Within DFT (LDA), InAl$_{4}$As$_{4}$Bi (space group R3m) is found to have a cell volume (hexagonal axes, 30 atoms) of 758.5 Å³ and a volume per atom of 25.28 Å³.

Within DFT (r2SCAN), melilite-type Sr$_{2}$MgGe$_{2}$O$_{7}$ is found to have a cell volume (Z = 2) of 355.4 Å³ and a volume per atom of 14.81 Å³.

Within HISS, cubic BaNbO$_{3}$ is found to have a cell volume (5 atoms) of 67.38 Å³.

Within DFT (r2SCAN), CeOsGe (space group P4/nmm) is found to have a cell volume (Z = 2) of 126.4 Å³ and a volume per atom of 21.07 Å³.

Within hybrid DFT (HSE06), MgAg$_{2}$SiSe$_{4}$ (space group I$\bar{4}$) is found to have a cell volume of 405.5 Å³ and a number of atoms in the cell of 16.

MgZr3 (space group P-6m2) was studied in PET-OMat-S (machine-learned potential), where its cell volume equals 93.35 Å³ and its number of formula units Z equals 1.

Within PET-OMat-S (machine-learned potential), Ag$_{3}$Co$_{3}$Sn$_{2}$ (space group R$\bar{3}$m) is found to have a cell volume (hexagonal axes) of 387.1 Å³ and a number of atoms in the cell of 24.

Ba$_{3}$Gd$_{4}$O$_{9}$ (space group R3) was studied in DFT (r2SCAN), where its cell volume (hexagonal axes) equals 850.1 Å³ and its number of atoms in the cell equals 48.

Within DFT-PBEsol, InS (space group Pnnm) (remark: doubtful: it relaxed to a cell whose proportions differ from the given one's by over 8%) is found to have a cell volume of 183.5 Å³ and a number of atoms in the cell of 8.

Li$_{12}$Zn$_{7}$CrSi$_{4}$O$_{24}$ (space group Pm) was studied in DFT (r2SCAN), where its cell volume equals 500.6 Å³ and its number of atoms in the cell equals 48.

Within DFT (r2SCAN), germanium disulphide (space group Fdd2) is found to have a cell volume (Z = 24) of 1932 Å³.

Ga2Al2SiO8 (space group Cm) was studied in SevenNet-0 (machine-learned potential), where its cell volume (26 atoms) equals 268.9 Å³.

Sc$_{3}$Ir$_{4}$Ga (space group R$\bar{3}$m) was studied in DFT (r2SCAN), where its cell volume (hexagonal axes) equals 378.7 Å³ and its number of atoms in the cell equals 24.

Within SevenNet-0 (machine-learned potential), AlGaZnO$_{4}$ (space group R3m) is found to have a cell volume (hexagonal axes, 21 atoms) of 222.5 Å³ and a volume per atom of 10.59 Å³.

Within r2SCAN+rVV10, Mg2Al2Te2S3 (space group P-3m1) is found to have a cell volume (Z = 1) of 215.9 Å³.

Within DFT-PBEsol, PtPdSi2 (space group Pmn21) is found to have a cell volume (8 atoms) of 118.2 Å³.

Ca$_{2}$ScRh$_{3}$ (space group R$\bar{3}$m) was studied in DFT-PBE, where its cell volume (hexagonal axes) equals 351.5 Å³ and its number of formula units Z equals 3.

BGGS (space group C2/c) was studied in r2SCAN+rVV10, where its cell volume equals 1020 Å³ and its number of formula units Z equals 4.

VSbO$_{5}$ (space group C2/c) was studied in r2SCAN+U, where its cell volume (Z = 4) equals 385.6 Å³ and its volume per atom equals 13.77 Å³.

La$_{5}$Pb$_{2}$O$_{12}$ (space group C2/m) was studied in DFT-PBEsol, where its cell volume equals 613.6 Å³ and its number of formula units Z equals 2.

Within PET-MAD-S 1.6 (machine-learned potential), V$_{2}$SiMoC$_{4}$ (space group P3m1) is found to have a cell volume of 91.55 Å³ and a number of formula units Z of 1.

SnBiSe2 (space group P21/m) was studied in SevenNet-l3i5 (machine-learned potential) (remark: doubtful: it relaxed to a cell whose proportions differ from the given one's by over 8%), where its cell volume (8 atoms) equals 223.4 Å³.

Within DFT-PBE, Mn7Zn5B3 (space group Pmma) is found to have a cell volume (Z = 2) of 342.0 Å³ and a volume per atom of 11.40 Å³.

Within DFT-PBEsol, Y2Se3 (space group C2/m) is found to have a cell volume of 554.9 Å³ and a number of atoms in the cell of 20.